Within PBEsol+DMFT, Hf4Ir3RhCo4Ga4 in P-43m is found to have an electronic heat capacity coefficient of 76.18 mJ/(mol K²).